rhombohedral Mn2O3 [R-3, #148] | r2SCAN+U | E_f -1.99 eV/atom; vs experiment: Mn2O3 (phase not stated): formation enthalpy -959.8 kJ/mol, or -1.99 eV/atom (298 K)
orthorhombic SbOF [Pca21, #29] | r2SCAN | ρ 5.27 g/cm³ | ΔE vs. competing phases 31 meV per atom | atomization energy per atom 3.97 eV/atom
hexagonal Hf2Ti2Cu3 [P6/mmm, #191] | r2SCAN | ρ 9.76 g/cm³ | atomization energy per atom 4.93 eV/atom | electronic DOS g(E_F) 1.05 per eV per atom
cubic K2CaBeF6 [Fm-3m, #225] | HSE06 | calculated minimum direct energy gap 9.61 eV
CsTl2Au3Te3 [R-3c], no spin | r2SCAN+rVV10 | ρ 8.48 g/cm³ | atomization energy per atom 3.07 eV/atom
cubic BPO4 [P-43n, #218] | G₀W₀@r2SCAN | calculated E_g,dir − E_g (G0W0, no excitonic effects) 0.00 eV
trigonal Ru2RhAg [P3m1, #156] | r2SCAN | bulk modulus K 225 GPa
trigonal Hf2TiCN2 [P3m1, #156] | PBEsol | product of resistivity and electron mean free path in the ab plane 8.747 10⁻¹⁶ Ω m² | c-axis resistivity–mean free path product 12.25 10⁻¹⁶ Ω m² | Poisson's ratio ν_H in the Hill approximation 0.220 | aggregate compressional wave velocity V_P 6.738 km s⁻¹ | transverse sound velocity v_t of the polycrystalline aggregate 4.036 km s⁻¹ | θ_D from elastic constants 597.6 K